Formula	Space group	System	Method	Remark	Result
Cd1 Ce1 Na2 O4	P2/m	-	DFT-r2SCAN	-	mean Bader atomic volume of sodium 8.4 Å³; mean Bader atomic volume of cerium 15.6 Å³; mean Bader atomic volume of cadmium 15.0 Å³; mean Bader atomic volume of oxygen 15.8 Å³
As2SO6	P21212	-	DFT-HSE06	-	theoretical electronic band gap of a single layer 5.91 eV
Ge1 Ni1 Si1	Pnma	-	DFT-PBEsol	-	average volume per atom 14.2 A^3/atom
As2 Pu1 Zr1	R-3m	-	DFT-r2SCAN	-	E_f -1.44 eV atom⁻¹
bilayer CrOBr	-	-	r2SCAN+rVV10	-	separation work 0.259 J m-2; interlayer sliding stiffness 18.0 GPa/nm; vertical gap between the layers' outermost atomic centres 2.902 Å
S4 Sn1 Zr1	P-4m2	-	SCAN0	-	theoretical lowest direct bandgap 2.691 eV
Cd1 Ge2 Na2 Se6	Cc	interstitial iron	r2SCAN+rVV10	with the framework broken	Eb of one added Fe atom -1.07 eV
Br1 Ca1 I3 K2	Cm	-	evGW@r2SCAN	-	theoretical band-gap energy 6.67 eV
ZrSiTe (zirconium silicon telluride)	P4/nmm	-	DFT-r2SCAN	-	SC transition temperature (mu star = 0.10) 0.00 K; SC transition temperature (mu star = 0.16) 0.00 K
CsPO2Cl2	Pnma	-	r2SCAN shifted to the HSE06 gap	-	static index of refraction (electronic only) 1.64; ε_inf 2.68; refractive index at a wavelength of 589 nm 1.65; long-wavelength Δn 0.058; birefringence at 589 nm 0.063; Abbe no. 56
Ca1 N2 Sr1	C2/m	at 300 K	DFT-r2SCAN	-	median mean free path of heat-carrying phonons 26 nm; median phonon group velocity (heat-carrying modes) 2.8 km s⁻¹; τ_median of heat-conducting phonons 9.2 ps
O7 Ra3 Ru1	P4/mbm	-	DFT-r2SCAN	-	mass density 8.07 g/cm3; decomposition energy ΔEd (compound minus competing phases) 122 meV/atom; atomisation energy per atom 4.71 eV atom⁻¹; density of states at the Fermi energy 0.30 per eV per atom